Calculated properties

triclinic ZrBr2 (P-1)
functional: r2SCAN+rVV10
rigidity modulus: 20.0 GPa
tensile modulus: 48.2 GPa
Poisson's ratio: 0.20
density: 5.04 g/cm3
bulk modulus of elasticity: 26.5 GPa
universal anisotropy index A^U: 0.29
measured: ZrBr2 (phase not stated): density = 5 g/cm³

C15H19AuClN3O (P-1)
functional: r2SCAN+rVV10
d_NN(H–O): 0.98 Å
d_NN(H–C): 1.08 Å
d_NN(N–C): 1.31 Å
shortest C–C distance: 1.39 Å
d_NN(Au–C): 1.97 Å
d_NN(Au–Cl): 2.29 Å

orthorhombic TlO4Br (Pnma)
functional: r2SCAN
a-axis lattice constant: 9.160 Å
b lattice parameter: 6.061 Å
length of lattice vector c: 7.637 Å

Heusler Co2TiSn (Fm-3m)
functional: r2SCAN
rigidity modulus: 92 GPa
tensile modulus: 234 GPa